Simulation summary

When Nb2Cu2B (space group C2/m) is calculated with PET-MAD, harmonic, on a structure that the potential relaxed and DFT didn't, the MLIP ratio of the top to the bottom of the first phonon gap (1 if gapless) is 1.52, the zero-point vibrational energy (ZPVE) from a machine-learning interatomic potential is 46.2 meV per atom and the S_vib (298 K, MLIP) is 131.0 J/(mol K).
We ran r2SCAN on CaIr2B2 (space group Fddd) and found that its energy above hull (E_hull) is 0.0 meV per atom, its cohesive energy of the solid is 6.52 eV/atom, its N(EF) is 0.14 per eV per atom, its γ_bare is 1.70 mJ/(mol K²), its crystallographic density Dx is 10.12 g/cc and its E_form (SOC) is -0.762 eV/atom.
We ran r2SCAN+U on NaNi(SO4)2 (space group C2/m) and found that its energy above hull (E_hull) is 57 meV per atom, its N(EF) is 0.22 per eV per atom, its γ_bare is 6.4 mJ/(mol K²) and its crystallographic density Dx is 3.17 g/cc.
We ran r2SCAN+rVV10 on Ag2InGaTe4 (space group I-4) and found that its Cv (T = 50 K) is 100.8 J/(mol K), its Cv (T = 100 K) is 158.4 J/(mol K), its Cv (T = 200 K) is 187.2 J/(mol K), its Cv (T = 298 K) is 193.6 J/(mol K), its Cv (T = 600 K) is 198.4 J/(mol K) and its Cv (T = 1000 K) is 199.2 J/(mol K).
When Y2Rh3PtSi4 (space group P-4m2) is calculated with r2SCAN, the energy above hull (E_hull) is 72 meV per atom, the cohesive energy of the solid is 6.02 eV/atom, the N(EF) is 0.38 per eV per atom, the γ_bare is 8.8 mJ/(mol K²), the crystallographic density Dx is 7.98 g/cc and the E_form (SOC) is -1.121 eV/atom.
We ran r2SCAN on Y2AgS (space group Cmcm) and found that its energy above hull (E_hull) is 4 meV per atom, its cohesive energy of the solid is 4.81 eV/atom, its N(EF) is 0.50 per eV per atom, its γ_bare is 4.68 mJ/(mol K²) and its crystallographic density Dx is 5.72 g/cc.
We ran r2SCAN on Ba3V2O3S4 (space group P63) and found that its vibrational entropy at 50 K is 46 J/(mol K), its vibrational entropy at 100 K is 127 J/(mol K), its vibrational entropy at 200 K is 264 J/(mol K), its vibrational entropy at 298 K is 362 J/(mol K), its vibrational entropy at 600 K is 554 J/(mol K) and its vibrational entropy at 1000 K is 703 J/(mol K).
We ran r2SCAN+rVV10 on Bi3Te4 (space group Cmmm) and found that its energy above hull (E_hull) is 75 meV per atom, its cohesive energy of the solid is 2.70 eV/atom, its N(EF) is 0.41 per eV per atom, its γ_bare is 6.72 mJ/(mol K²), its crystallographic density Dx is 7.56 g/cc and its E_form (SOC) is -0.141 eV/atom.
When NiCo6Al (space group P4/mmm) is calculated with PBEsol+DMFT, the Sommerfeld constant is 77.584 mJ/(mol K²).
When Eu2RhIrSn4 (space group Amm2) is calculated with r2SCAN, the energy above hull (E_hull) is 2 meV per atom, the cohesive energy of the solid is 4.43 eV/atom, the N(EF) is 0.57 per eV per atom, the γ_bare is 10.72 mJ/(mol K²), the crystallographic density Dx is 9.62 g/cc and the E_form (SOC) is -0.687 eV/atom.
We ran PBEsol on CuPb2P3 (space group Imm2) and found that its wavenumber of the lowest-lying optical phonon at the Brillouin zone centre (negative if imaginary) is 47.72 cm-1, its mean linear expansion coefficient α at 300 K is 5.926 ×10⁻⁶ K⁻¹, its mean Gruneisen parameter ⟨γ⟩ (300 K) is 0.710, its molar heat capacity at constant pressure and 300 K is 139.38 J/(mol K) and its 298.15 K entropy is 216.24 J/(mol K).
When Ti13Bi3 (space group Amm2) is calculated with r2SCAN, the energy above hull (E_hull) is 53 meV per atom, the cohesive energy of the solid is 4.32 eV/atom, the N(EF) is 0.57 per eV per atom, the γ_bare is 21.4 mJ/(mol K²), the crystallographic density Dx is 6.86 g/cc and the E_form (SOC) is -0.068 eV/atom.
When a (100) film of PdNi4 (about 7 Å thick ({211} on the underlying cubic axes)) is calculated with PBEsol+DMFT, the Sommerfeld constant is 162.45 mJ/(mol K²).
We ran r2SCAN on CaVNiP2 (space group I-4m2) and found that its energy above hull (E_hull) is 41 meV per atom, its cohesive energy of the solid is 4.61 eV/atom, its N(EF) is 0.31 per eV per atom, its γ_bare is 3.70 mJ/(mol K²) and its crystallographic density Dx is 4.24 g/cc.
We ran r2SCAN on Hf2TiNiIr2Al3 (space group Amm2) and found that its energy above hull (E_hull) is 21 meV per atom, its cohesive energy of the solid is 6.11 eV/atom, its N(EF) is 0.20 per eV per atom, its γ_bare is 4.14 mJ/(mol K²), its crystallographic density Dx is 10.8 g/cc and its E_form (SOC) is -0.878 eV/atom.
We ran r2SCAN on BaPtSnGe2 (space group I4mm) and found that its energy above hull (E_hull) is 20 meV per atom, its cohesive energy of the solid is 4.42 eV/atom, its N(EF) is 0.34 per eV per atom, its γ_bare is 4.05 mJ/(mol K²), its crystallographic density Dx is 8.42 g/cc and its E_form (SOC) is -0.667 eV/atom.